formula, symmetry, theory, specific heat capacity at constant volume cV (T = 298 K) [J/g·K]
ε-FeO(OH), -, r2SCAN+U, 0.683
Eu₂H₃Br, P3̄m1, r2SCAN meta-GGA, 0.252
Li₄SrBi₂, R3̄m, r2SCAN meta-GGA, 0.298
AlOCl, Pca2₁, r2SCAN+rVV10, 0.699
In₃PS₃, Pmn2₁, r2SCAN+rVV10, 0.336
CsNdP₄O₁₂, P2₁, r2SCAN meta-GGA, 0.490
Na₂Er₂B₂TeO₁₀, P2₁/c, r2SCAN meta-GGA, 0.430
Tb₃GaO₆, Cmc2₁, r2SCAN meta-GGA, 0.308